DFT results

Fe3Ir2Pt in P4/mmm, No. 123 by r²SCAN -> energy above hull 0.0 meV/atom, cohesive energy 5.91 eV/atom, states at Fermi level 0.55 per eV per atom, unenhanced Sommerfeld coefficient 7.74 mJ/(mol K²), density 15.29 g/cm³, formation energy with spin-orbit coupling -0.247 eV/atom
Y2Co4InGe3 in P-4m2 by r²SCAN -> energy above hull 140 meV/atom, cohesive energy 4.49 eV/atom, states at Fermi level 0.55 per eV per atom, unenhanced Sommerfeld coefficient 12.9 mJ/(mol K²), density 7.48 g/cm³
Cu2Au4AlSb in R-3m, No. 166 by r²SCAN -> energy above hull 102 meV/atom, cohesive energy 3.51 eV/atom, states at Fermi level 0.32 per eV per atom, unenhanced Sommerfeld coefficient 6.00 mJ/(mol K²), density 12.87 g/cm³, formation energy with spin-orbit coupling -0.065 eV/atom
delafossite AgAlO2 in R-3m, at 3 GPa by r²SCAN -> lowest optical phonon at the zone centre (negative if imaginary) 94.67 cm⁻¹, mean linear thermal expansion coefficient at 300 K 6.124 10⁻⁶/K, thermal expansion coefficient across the c axis at 300 K 7.738 10⁻⁶/K, mean Grüneisen parameter at 300 K 1.237, heat capacity at constant pressure at 300 K 72.40 J/(mol K), entropy at 298.15 K 68.08 J/(mol K)
Ni3Rh3Ga2 in Pmmm, No. 47 by r²SCAN -> energy above hull 83 meV/atom, cohesive energy 4.82 eV/atom, states at Fermi level 0.67 per eV per atom, unenhanced Sommerfeld coefficient 12.56 mJ/(mol K²), density 10.31 g/cm³
La6Au2PN in P21/c, No. 14 by r2SCAN+rVV10 -> energy above hull 56 meV/atom, cohesive energy 5.15 eV/atom, states at Fermi level 0.69 per eV per atom, unenhanced Sommerfeld coefficient 16.3 mJ/(mol K²), density 7.54 g/cm³, formation energy with spin-orbit coupling -1.028 eV/atom
LaCrOS2 in Pnma, No. 62 by r²SCAN -> vibrational entropy (50 K) 8.0 J/(mol K), vibrational entropy (100 K) 32.0 J/(mol K), vibrational entropy (200 K) 84.0 J/(mol K), vibrational entropy (298 K) 124.5 J/(mol K), vibrational entropy (600 K) 205.5 J/(mol K), vibrational entropy (1000 K) 267.5 J/(mol K)
Hf6VSb2 in P-62m, No. 189 by r²SCAN -> energy above hull 17 meV/atom, cohesive energy 5.70 eV/atom, states at Fermi level 0.57 per eV per atom, unenhanced Sommerfeld coefficient 11.97 mJ/(mol K²), density 11.92 g/cm³, formation energy with spin-orbit coupling -0.376 eV/atom
MoSi in P4/nmm, No. 129 by r²SCAN -> lowest optical phonon at the zone centre (negative if imaginary) 224.4 cm⁻¹, mean linear thermal expansion coefficient at 300 K 6.168 10⁻⁶/K, thermal expansion coefficient across the c axis at 300 K 6.319 10⁻⁶/K, thermal expansion coefficient along the c axis at 300 K 5.867 10⁻⁶/K, mean Grüneisen parameter at 300 K 1.646, heat capacity at constant pressure at 300 K 44.20 J/(mol K)
YGa in Cmcm, No. 63 by PET-OMAD-S (machine-learned potential) -> lowest optical phonon at the zone centre (negative if imaginary) 96.41 cm⁻¹, mean linear thermal expansion coefficient at 300 K 13.81 10⁻⁶/K, mean Grüneisen parameter at 300 K 1.540, heat capacity at constant pressure at 300 K 49.12 J/(mol K), entropy at 298.15 K 77.04 J/(mol K)
Sc4NiCu2Ag in R-3m by r²SCAN -> energy above hull 13 meV/atom, cohesive energy 4.23 eV/atom, states at Fermi level 0.69 per eV per atom, unenhanced Sommerfeld coefficient 12.96 mJ/(mol K²), density 5.67 g/cm³
La2V5Sb3 in Amm2, No. 38 by PET-OMat, harmonic, at constant volume, on a structure that the potential relaxed and DFT didn't -> harmonic heat capacity at 298 K by a learned potential 236 J/(mol K)
TiRhCo2 in P4/mmm, No. 123 by PBEsol+DMFT -> electronic heat capacity coefficient γ 18.996 mJ/(mol K²)
Ca2FeNbO6 in P21/c by r2SCAN+U -> isochoric heat capacity (50 K) 22 J/(mol K), isochoric heat capacity (100 K) 78 J/(mol K), isochoric heat capacity (200 K) 159 J/(mol K), isochoric heat capacity (298 K) 197 J/(mol K), isochoric heat capacity (600 K) 234 J/(mol K), isochoric heat capacity (1000 K) 243 J/(mol K)
Ni2AgIn3 in Cmmm, No. 65 by PBEsol+DMFT -> electronic heat capacity coefficient γ 8.220 mJ/(mol K²)
ErCo3Ga2 in P6/mmm, No. 191 by r2SCAN, harmonic -> ratio of the lowest phonon gap's upper edge to its lower (1 if there is no gap) by r2SCAN 1, zero-point energy by r2SCAN 30.8 meV per atom, vibrational entropy at 298 K by r2SCAN 201.6 J/(mol K)